First-principles data

## tetragonal WPt3Cu2 (P4/mmm, no. 123), (1 1 0)-oriented surface, 7.8 Å film
DFT (LDA) results
work function: 5.16 eV

## MgBr2(0001) [P-3m1] deposited on HfSiO4(100) [I41/amd]
r2SCAN+rVV10 results
work of separation: 0.246 J/m²
minimum interfacial distance: 3.18 Å
interfacial dipole energy: -0.130 eV

## hexagonal ScGaO3 (P63/mmc, no. 194)
DFT-HSE06 results
calculated bandgap energy: 4.70 eV

## monoclinic K3AlTe3 (P21/c, no. 14)
r2SCAN+rVV10 results
principal component of the electric field gradient at the aluminum site: 1.27 ×10²¹ V/m²
ηQ(Al): 0.68
unsigned quadrupole coupling constant (QCC) of Al: 4.49 MHz
highest NQR transition frequency for Al: 1.25 MHz

## RbYTiS4 (P21/m)
r2SCAN+rVV10 results
calculated bandgap energy: 2.38 eV

## Pm-3m PrCd(100) on I4/mmm SrO2(001)
r2SCAN+rVV10 results
remark: this method failed a lab check: work of separation
work of separation: 7.42 J/m²

## triclinic C3H10N10O2 (P-1, no. 2)
r2SCAN+rVV10 results
energy above hull (E_hull): 324 meV per atom
cohesive energy (E_coh): 4.10 eV per atom
crystal density: 1.71 g/cm3

## rhombohedral Y3In3HfTe8 (R-3m, no. 166)
r2SCAN+rVV10 results
calculated band gap with SOC: 0.00 eV

## orthorhombic Mg2GaAsN4 (Pmn21, no. 31)
DFT-r2SCAN results
STH level depth: 0.63 eV
hole self-trapping energy: 0.26 eV

## tetragonal SrCu2F11 (I4/mcm, no. 140)
DFT-r2SCAN results
in-plane (ab) electron effective mass: 2.3 m₀

## tetragonal SrHfPt (P4/nmm, no. 129), (1 0 3)-oriented surface, Sr-terminated, with HfPt beneath
DFT-r2SCAN results
half the trace of the surface stress tensor (tensile positive): 0.8 N/m

## monolayer MoSi2N4/Sc(0001)
r2SCAN+rVV10 with HSE06 band edges results
remark: this method failed a lab check: a barrier's change between two contacts, against spectra
φBn: -0.118 eV
φBp: 2.495 eV